[PET-OMat-S (machine-learned potential)] ordered In0.25Ga0.75N [P3m1]: unit cell volume = 102.4 Å³, number of atoms in the cell = 8
[hybrid DFT (HSE06)] BaMgSi [Pnma]: unit cell volume (12 atoms) = 332.6 Å³
[DFT (PBEsol)] Mn5SiB2 [I4/mcm]: unit-cell volume (32 atoms) = 303.7 Å³
[WC] BaAuO2 [C2/m]: unit cell volume (8 atoms) = 178.8 Å³
[Stillinger-Weber (force field)] ZnCd5Te6 [P31m]: unit cell volume (12 atoms) = 395.9 Å³
[DFT (PBEsol)] ordered Ba0.5Sr0.5TiO3 [Fm-3m]: conventional cell volume = 486.2 Å³, number of atoms in the cell = 40, volume per atom = 12.15 Å³
[GAM] PuSi [Pnma]: unit cell volume (Z = 4) = 175.5 Å³, volume per atom = 21.94 Å³
[HISS+SOC] Zr2Al [I4/mcm]: volume of the conventional unit cell = 252.7 Å³, number of formula units Z = 4
[r²SCAN+rVV10] GaSb2SeS3Cl [P21/m]: unit cell volume = 415.0 Å³, number of atoms in the cell = 16
[GFN1-xTB (tight binding)] SiGe7 [P-43m]: volume of the unit cell = 192.0 Å³, number of atoms in the cell = 8, volume per atom = 24.00 Å³
[DFT (r2SCAN)] NaAlNpO5 [C2/c]: volume of the unit cell = 444.2 Å³, number of formula units Z = 4
[hybrid DFT (HSE06)] ZrAuIn2 [P4/mmm]: volume of the unit cell (4 atoms) = 82.25 Å³
[DFT (r2SCAN)] CaTi3O6 [Ia-3]: unit-cell volume = 916.0 Å³, number of formula units Z = 8
[DFT (r2SCAN)] LiCu2NbS4 [I-4]: conventional cell volume (Z = 2) = 311.0 Å³
[DFT (r2SCAN)] Nb2MoPd2 [I4/mmm]: unit-cell volume (Z = 2) = 162.3 Å³
[hybrid DFT (HSE06)] Cs2K2ZnP2 [R-3m]: unit-cell volume (hexagonal axes, 21 atoms) = 823.8 Å³